Computed values

Q: What does r2SCAN meta-GGA give for K2C5O9N8 in P-1, triclinic?
A: The electrons per atom (filled shells, K 3p) is 6.0, the band centre from the valence band top (filled shells, K 3p) is -11.70 eV, the electrons per atom (filled shells, C 2p) is 2.2, the band centre from the valence band top (filled shells, C 2p) is -5.69 eV, the electrons per atom (filled shells, O 2p) is 4.3 and the band centre from the valence band top (filled shells, O 2p) is -3.62 eV.

Q: What does r2SCAN+U give for FeTe6O13 in P-1, triclinic (remark: without LO-TO splitting)?
A: The highest zone-center phonon frequency is 780 cm-1.

Q: What does r2SCAN+rVV10 give for intermetallic Mg6RhBi2 in Immm, orthorhombic?
A: The electrons per atom (filled shells, Rh 4d) is 9.2, the band centre from the Fermi level (filled shells, Rh 4d) is -1.93 eV, the electrons per atom (filled shells, Bi 6s) is 1.9, the band centre from the Fermi level (filled shells, Bi 6s) is -11.23 eV, the electrons per atom (filled shells, Bi 6p) is 4.8 and the band centre from the Fermi level (filled shells, Bi 6p) is -2.71 eV.

Q: What does HSE06 hybrid DFT give for Cs2HgF5 in P4/mmm?
A: The lowest optical phonon at the zone centre (negative if imaginary) is 32.97 cm⁻¹.

Q: What does DFT (PBEsol) give for EuS2 in Immm?
A: The volume is 22.7 Å³/atom.

Task: estimate the r2SCAN meta-GGA result for KBi3O4Cl2 in Cmcm, orthorhombic.
Answer: electron density of states mass 0.49 m_e, effective density of conduction states at 300 K 8.7e+18 per cm³, distance to the next conduction band 0.38 eV, hole mass 2.4 m_e, hole density of states mass 3.7 m_e and effective density of valence states at 300 K 1.8e+20 per cm³

Q: What does r2SCAN meta-GGA give for CaRh2GeSi in I4mm, tetragonal?
A: The interband ε2 (0.5 eV) is 24, the interband ε2 (0.75 eV) is 33, the interband ε2 (1 eV) is 22, the interband ε2 (1.25 eV) is 18, the interband ε2 (1.5 eV) is 20 and the interband ε2 (2 eV) is 16.

Q: What does N12 give for PtCo4Pd in P2/m?
A: The volume is 12.2 Å³/atom.

Q: What does r2SCAN meta-GGA give for the (101) surface of Ca10Si6F in I-42m, tetragonal (top layer Ca, then Si, Ca and Si and, on the other side, top layer Si, then Ca)?
A: The mean surface energy is 0.95 J/m² and the mean tensile surface stress averaged over directions is 0.1 N/m.

Q: What does PBEsol + SOC give for Hf5Si3 (hafnium silicide) in P6_3/mcm, hexagonal?
A: The electron phonon coupling lambda is 0.27, the three lowest branches share of lambda is 9 %, the superconducting temperature is 0.00 K, the superconducting temperature anisotropic is 0.00 K, the Sommerfeld coefficient with phonon enhancement is 9.3 mJ/(K² mol of formula units) and the states of both spins at Fermi level is 0.39 per eV per atom.

Task: estimate the PET-OMat-S (machine-learned potential) result for ordered Rb0.5Na0.5HgBr3 in R-3, rhombohedral.
Answer: bulk modulus 10 GPa

Task: estimate the r2SCAN meta-GGA result for ordered Hg0.5Zn0.5Se0.5S0.5 in Cc, monoclinic.
Answer: lowest optical phonon at the zone centre (negative if imaginary) 32.35 cm⁻¹

Task: estimate the r2SCAN meta-GGA result for SnTaO3 (tin tantalum oxide) in C2, monoclinic (biaxial ε∥ = +1.6%, (100) plane).
Answer: energy relative to the unstrained cell 2.351 meV/atom and mean in-plane stress, positive in tension 1.623 GPa

Task: estimate the r2SCAN with HSE06 band edges result for the a-SiO2/Bi3Lu interface (remark: a learned potential made the glass; doubtful).
Answer: hole barrier 5.06 eV

Task: estimate the r2SCAN+rVV10 result for Ca2SnS4 (calcium tin sulfide) in Cm, monoclinic.
Answer: density 3.24 g/cm³, energy above competing phases 215 meV/atom and cohesive energy 4.31 eV/atom
Measurements on Ca2SnS4 (orthorhombic, Pnma) find a density of 2.9256 g/cm³ (calculated from X-ray cell).

Q: What does r2SCAN meta-GGA give for intermetallic Nb6Mo3Rh in P2_1/m, monoclinic?
A: The field gradient Vzz (Rh) is -1.97 ×10²¹ V/m² and the field gradient's asymmetry (Rh) is 0.63.